First-principles data

Formula & Space group & Functional & Result \\
\hline
Ni$_{7}$In$_{3}$ & No. 12 & DFT (r2SCAN) & mean net atomic charge of Ni from Bader analysis -0.20 e; mean net atomic charge of In from Bader analysis 0.47 e \\
RaCo$_{2}$N$_{2}$ & No. 140 & DFT (r2SCAN) & mean net atomic charge of Ra from Bader analysis 1.40 e; mean net atomic charge of Co from Bader analysis 0.58 e; mean net atomic charge of N from Bader analysis -1.28 e \\
Pb$_{3}$RuO$_{7}$ & No. 65 & DFT (r2SCAN) & mean net atomic charge of Pb from Bader analysis 1.79 e; mean net atomic charge of Ru from Bader analysis 2.08 e; mean net atomic charge of O from Bader analysis -1.06 e \\
FeTi(PO$_{4}$)$_{2}$ & No. 1 & r²SCAN+U & mean net atomic charge of Fe from Bader analysis 1.59 e; mean net atomic charge of Ti from Bader analysis 2.48 e; mean net atomic charge of P from Bader analysis 3.90 e; mean net atomic charge of O from Bader analysis -1.48 e \\
HfNiPtZn & I-4m2 & DFT (r2SCAN) & mean net atomic charge of Hf from Bader analysis 1.72 e; mean net atomic charge of Ni from Bader analysis -0.37 e; mean net atomic charge of Pt from Bader analysis -1.48 e; mean net atomic charge of Zn from Bader analysis 0.13 e \\
SrZn$_{6}$Ga$_{4}$ & No. 187 & DFT (r2SCAN) & mean net atomic charge of Sr from Bader analysis 1.37 e; mean net atomic charge of Zn from Bader analysis 0.01 e; mean net atomic charge of Ga from Bader analysis -0.36 e \\
SrPd6Si6 & Ibam & DFT (r2SCAN) & mean net atomic charge of Sr from Bader analysis 1.42 e; mean net atomic charge of Pd from Bader analysis -0.67 e; mean net atomic charge of Si from Bader analysis 0.43 e \\
Ca$_{2}$Ir$_{3}$Al$_{9}$ & No. 63 & DFT (r2SCAN) & mean net atomic charge of Ca from Bader analysis 1.31 e; mean net atomic charge of Ir from Bader analysis -4.96 e; mean net atomic charge of Al from Bader analysis 1.36 e \\
ScZr$_{2}$Te$_{4}$ & No. 12 & r²SCAN+rVV10 & mean net atomic charge of Sc from Bader analysis 1.57 e; mean net atomic charge of Zr from Bader analysis 1.50 e; mean net atomic charge of Te from Bader analysis -1.14 e \\
tetragonal Co2DySi2 & I4/mmm, no. 139 & DFT (r2SCAN) & mean net atomic charge of Dy from Bader analysis 1.61 e; mean net atomic charge of Co from Bader analysis -0.64 e; mean net atomic charge of Si from Bader analysis -0.17 e \\
Ag3In & Pmmn & DFT (r2SCAN) & mean net atomic charge of Ag from Bader analysis -0.14 e; mean net atomic charge of In from Bader analysis 0.43 e \\
ScPd$_{6}$Sb$_{2}$ & No. 12 & DFT (r2SCAN) & mean net atomic charge of Sc from Bader analysis 1.61 e; mean net atomic charge of Pd from Bader analysis -0.37 e; mean net atomic charge of Sb from Bader analysis 0.30 e \\